{"compound": "tetragonal Sc₅Ag₄Al", "space_group": "P4/mmm, No. 123", "method": "PET-OMat-S (machine-learned potential)", "remark": "without LO-TO splitting", "highest phonon wavenumber at q = 0 (without LO–TO splitting) [cm-1]": 263}
{"compound": "BaGe", "space_group": "Cmcm", "method": "DFT (r2SCAN)", "G [GPa]": 20, "elastic modulus [GPa]": 50}
{"compound": "trigonal SiBiTe₃", "space_group": "P3̄1m, No. 162", "method": "r2SCAN+D3(BJ)", "C33 [GPa]": 24.24, "C44 [GPa]": 8.27, "polycrystalline Poisson's ratio ν (Hill average)": 0.267}
{"compound": "α-neodymium metaborate", "method": "DFT (r2SCAN)", "remark": "without LO-TO splitting", "highest phonon wavenumber at q = 0 (without LO–TO splitting) [cm-1]": 1440}
{"compound": "triclinic C₁₂H₁₂BF₂N₃O", "space_group": "P1̄, No. 2", "method": "r2SCAN+rVV10", "stiffness matrix element C45 [GPa]": -0.9, "stiffness matrix element C46 [GPa]": 2.3, "stiffness matrix element C56 [GPa]": -0.8}
{"compound": "PdAl3", "space_group": "P21/m", "method": "DFT (r2SCAN)", "L*": 84, "color coordinate a*": 1, "CIELAB b*": -1, "C*": 1}
{"compound": "hexagonal CaNb₄O₁₁", "space_group": "P6₃22, No. 182", "system": "at 300 K", "method": "DFT (r2SCAN)", "κL ∥ a (within one 100 nm grain) [W/(m·K)]": 1.5, "phonon thermal conductivity in the b direction inside one 100 nm grain [W/(m·K)]": 1.5, "intragranular κ_lat along the c axis (grain size 100 nm) [W/(m·K)]": 2.2}
{"compound": "cubic RhAsS", "space_group": "P2₁3, No. 198", "method": "DFT (r2SCAN)", "calculated band gap Eg [eV]": 1.4, "experimental value": "RhAsS (phase not stated): band gap = 1.2 eV"}
{"compound": "monoclinic HgGe₂Br₄", "space_group": "Cm, No. 8", "method": "r2SCAN+rVV10 shifted to the HSE06 gap", "calculated absorption onset energy minus bandgap [eV]": 0.05, "direct absorption onset at α = 10 μm⁻¹ [eV]": 2.70, "absorption coefficient at 589 nm from direct transitions [per μm]": 0.00, "ideal solar cell efficiency for a 0.5 μm thick absorber with direct absorption only [%]": 14.0}
{"compound": "tetragonal Mg₂Ir₅SnSi₂", "space_group": "P4/mbm, No. 127", "method": "DFT (r2SCAN)", "Drude plasma energy ħΩ_p [eV]": 4.30, "Fermi velocity vF (rms) [×10⁵ m/s]": 6.69, "figure of merit ρ0λ [×10⁻¹⁶ Ω m²]": 18.9, "smallest intraband plasma frequency [eV]": 2.95, "largest principal plasma frequency [eV]": 6.17, "best-axis ρλ [×10⁻¹⁶ Ω m²]": 9.92}
{"compound": "MgZr4N5", "space_group": "I4/m", "method": "DFT (r2SCAN)", "vF (rms) [10⁵ m/s]": 8.55, "ħω_p,a [eV]": 4.86, "plasma frequency ωp along b [eV]": 4.86, "c-axis plasma frequency [eV]": 7.19}
{"compound": "monoclinic Sr₂RhAu", "space_group": "P2₁/m, No. 11", "method": "DFT (r2SCAN)", "interband part of Im ε(ω) at a photon energy of 3 eV": 10, "interband part of Im ε(ω) at a photon energy of 5 eV": 3.3}
{"compound": "cubic CdMn₇O₁₂", "method": "r2SCAN+U", "distance between the nearest manganese and oxygen atoms [Å]": 1.93, "distance between the nearest cadmium and oxygen atoms [Å]": 2.64}
{"compound": "hexagonal Dy₃(SeO₃)₄F", "space_group": "P6₃mc, No. 186", "method": "DFT (r2SCAN)", "remark": "has imaginary modes", "ε(0)": 7}
{"compound": "monoclinic Rb₂AgInI₄", "space_group": "P2/m, No. 10", "method": "DFT (r2SCAN)", "lowest ω_opt(Γ) (< 0 if imaginary) [cm-1]": -34.99, "orientationally averaged electronic relative permittivity εr,∞": 3.865, "zero-frequency electronic refractive index (directional average)": 1.966}
{"compound": "PrHg (110)/CaO₂ (001) interface", "method": "r2SCAN+rVV10 with HSE06 band edges", "remark": "this method failed a lab check: a barrier's change between two metals on one substrate; 4f levels left out", "ΦBn [eV]": 1.47, "ΦBp [eV]": 3.64}